Calculations on Ag2ZnGeSe4 [I-4] with r²SCAN yield a ΔE(VB1–VB2) of 0.15 eV.
Calculations on Ba2TaMoN5 [Cmc2_1] with r²SCAN yield a ΔE(VB1–VB2) of 0.14 eV.
Calculations on ordered Rb2Ge0.5Si0.5S3 [Cm] with r2SCAN+rVV10 yield a ΔE(VB1–VB2) of 0.00 eV.
With r2SCAN+U, we obtain for Sr2CoTaO6 [C2/m] a ΔE(VB1–VB2) of 0.00 eV.
With r²SCAN, we obtain for RbBi(SeO4)2 [R-3] a ΔE(VB1–VB2) of 0.44 eV.
With r2SCAN+rVV10, we obtain for Fr2PBr5 [I4mm] a ΔE(VB1–VB2) of 0.83 eV.
Calculations on Ag2(NO3)Br [Pnma] with r²SCAN yield a ΔE(VB1–VB2) of 0.00 eV.
With r2SCAN+rVV10, we obtain for CsAgZnSe2 [Cmme] a ΔE(VB1–VB2) of 0.19 eV.
Calculations on HfCl4 [P2/c] with r2SCAN+rVV10 yield a ΔE(VB1–VB2) of 0.00 eV.
Calculations on PbCdIn2Br6 [P4mm] with r2SCAN+rVV10 yield a ΔE(VB1–VB2) of 0.34 eV.
Calculations on TlSrInF6 [Imma] with r²SCAN yield a ΔE(VB1–VB2) of 0.01 eV.
Calculations on Ba6BiSb2As [P2_1/c] with r2SCAN+rVV10 yield a ΔE(VB1–VB2) of 0.00 eV.
With r²SCAN, we obtain for ordered SrZr0.25Ti0.75O3 [P4/mmm] a ΔE(VB1–VB2) of 0.00 eV.
With r²SCAN, we obtain for LiSbS2 [C2/c] a ΔE(VB1–VB2) of 0.93 eV.
Calculations on C2H18N18 [P-1] with r2SCAN+rVV10 yield a ΔE(VB1–VB2) of 0.00 eV.
With r²SCAN, we obtain for WO3 [P63/mcm] a ΔE(VB1–VB2) of 0.00 eV.